r2SCAN predicts that Sn₃W(PO₄)₆ (space group No. 146) has a largest longitudinal e of 0.23 C/m², a largest longitudinal d of 2.1 pC/N, a largest shear d of 4.4 pC/N, a size of hydrostatic d of 0.5 pC/N, a largest longitudinal g of 31.0 mV m/N and a largest thickness coupling k2 of 0.6 %.
r²SCAN+rVV10 and r²SCAN predicts that TiS2 (space group P63mc) has a largest longitudinal e of 0.14 C/m², a largest longitudinal d of 3.5 pC/N, a largest shear d of 3.3 pC/N, a size of hydrostatic d of 3.7 pC/N, a largest longitudinal g of 56.8 mV m/N and a largest thickness coupling k2 of 0.8 %.
r2SCAN predicts that Zn2Sn2AsP3 (space group C2) has a largest longitudinal e of 0.07 C/m², a largest longitudinal d of 0.6 pC/N, a largest shear d of 1.0 pC/N, a size of hydrostatic d of 0.4 pC/N, a largest longitudinal g of 4.9 mV m/N and a largest thickness coupling k2 of 0.0 %.
r²SCAN+rVV10 and r²SCAN gives CdAlSbTe (space group R3m) a largest longitudinal e of 0.10 C/m², a largest longitudinal d of 1.3 pC/N, a largest shear d of 1.2 pC/N, a size of hydrostatic d of 0.7 pC/N, a largest longitudinal g of 12.4 mV m/N and a largest thickness coupling k2 of 0.1 %.